tetragonal CuLi2F3 in I4/mmm
functional: PET-MAD-S 1.6 (machine-learned potential)
remark: doubtful: it relaxed to a cell whose proportions differ from the given one's by over 8%
cell volume V: 115.4 Å³
number of atoms in the cell: 12

Cu2Sc2SeSTe2 in C2
functional: HISS
cell volume: 355.8 Å³
number of formula units Z: 2

trigonal ZrPt2Se3Te3 in P31m
functional: rev-vdW-DF2
unit cell volume (Z = 1): 240.4 Å³

trigonal In4TeSeS2 in P3m1
functional: PBE+D3(BJ)
unit-cell volume (8 atoms): 233.8 Å³
volume per atom: 29.22 Å³

tetragonal AcMnN2 in I-42d
functional: r2SCAN
cell volume V (Z = 4): 239.4 Å³

hexagonal ScCu2Al3 in P6/mmm
functional: r2SCAN
cell volume (Z = 1): 93.48 Å³
volume per atom: 15.58 Å³

Li2AgBi in F-43m
functional: HSE06
volume of the conventional unit cell: 313.3 Å³
number of atoms in the cell: 16

rhombohedral TlBiS2 (thallium bismuth sulfide) in R3m
functional: PET-OMat-S (machine-learned potential)
volume of the conventional unit cell (hexagonal axes, Z = 3): 337.1 Å³